With v2-sregTM, we obtain for AlGaMn (space group P42/mmc) (remark: other calculations of this phase find no net moment) a total magnetic moment of 1.48 μB per formula unit.
With r²SCAN, we obtain for Co6Fe (space group C2/m) a total magnetic moment per formula unit of 14.32 μB.
With r²SCAN, we obtain for CsCl-type AlOs a magnetic moment of 0.00 μB per formula unit.
With r²SCAN, we obtain for Cr3NiH4 (space group P4/mmm) a magnetic moment per formula unit of 0.00 μB.
With rev-vdW-DF2, we obtain for GaInS2 (space group P-6m2) a magnetic moment per formula unit of 0.00 μB.
With r²SCAN, we obtain for Ga3Mg3Zn (space group C2/m) a total magnetic moment per formula unit of 0.00 μB.
Calculations on Cs3CrF5 (space group P4/mbm) with r2SCAN+U yield a net magnetic moment of 0.00 μB per formula unit.
Calculations on β-manganous sulfide with LAK (remark: in its own antiferromagnetic order) yield a magnetic moment of 0.00 μB per formula unit.
With r²SCAN, we obtain for LiMnP2 (space group P63/mmc) a total magnetic moment of 0.00 μB per formula unit.
Calculations on NiP3Rh4Sr2 (space group P-4m2) with r²SCAN (remark: another spin order may be lower) yield a total magnetic moment of 0.78 μB per formula unit.
With HSE06, we obtain for AlLa3S7Zn (space group P63) a total spin moment per formula unit of 0.00 μB.
With PBE, we obtain for Al6Ni6RuSc4 (space group Im-3m) a total magnetic moment of 0.00 μB per formula unit.
With r2SCANh, we obtain for AgBS2 (space group I-42d) a magnetic moment of 0.00 μB/formula unit.
With r²SCAN, we obtain for OsSi18W8 (space group I4/mmm) a net moment per formula unit of 0.00 μB.
With r²SCAN, we obtain for Ni2ScTi (space group P4/mmm) a net moment m per formula unit of 0.00 μ_B.
With r²SCAN, we obtain for D019 Ir3Mo a net magnetic moment of 0.00 μB/formula unit.